DFT results

When SmCuPb (P6_3mc, hexagonal) is calculated with r²SCAN, the density of states at the Fermi level with spin-orbit coupling is 0.12 per eV per atom.
We ran r²SCAN with HSE06 band edges on the oxygen self-interstitial (O(i)) in GeSi2O6 (C2/c, monoclinic) (growth conditions giving the lowest defect formation energy) and found that its E_form at the VBM (q = +2) is 2.45 eV, its E_form at the VBM (q = +1) is 1.77 eV, its E_form at the VBM (q = 0) is 3.02 eV, its E_form at the VBM (q = -1) is 6.77 eV and its E_form at the VBM (q = -2) is 11.07 eV.
When copper tetraborate (CuB4O7) (Cmcm, orthorhombic) is calculated with r²SCAN and HSE06, the ε∞ is 3.23, the vibrational part of the static dielectric constant is 4.01, the refractive index n is 1.80, the birefringence is 0.087, the reflectivity below the band gap is 0.081 and the αe is 9.09 Å³ per formula unit.
We ran r²SCAN on cesium tetradecahydrononaborate (CsB9H14) (P-1, triclinic) and found that its elastic modulus c11 is 12.6 GPa, its elastic modulus c12 is 6.1 GPa, its elastic modulus c13 is 3.5 GPa, its elastic modulus c22 is 16.5 GPa, its elastic modulus c23 is 10.1 GPa and its elastic modulus c33 is 16.9 GPa.